Q: What does r²SCAN give for Ni6Ga8Si (No. 148)?
A: The interband ε2 at 3 eV is 14 and the interband ε2 at 5 eV is 12.

Q: What does r²SCAN give for ZnInGa2 (No. 11)?
A: The interband ε2 at 0.5 eV is 138, the interband ε2 at 0.75 eV is 103, the interband ε2 at 1 eV is 81, the interband ε2 at 1.25 eV is 68, the interband ε2 at 1.5 eV is 46 and the interband ε2 at 2 eV is 26.

Task: estimate the r²SCAN result for Ca2Pd4Sn3As (No. 115).
Answer: interband ε2 at 3 eV 5.5 and interband ε2 at 5 eV 7.2

Task: estimate the r²SCAN result for LaRh6Si4 (P-6m2).
Answer: interband ε2 at 0.5 eV 19, interband ε2 at 0.75 eV 31, interband ε2 at 1 eV 31, interband ε2 at 1.25 eV 26, interband ε2 at 1.5 eV 22 and interband ε2 at 2 eV 25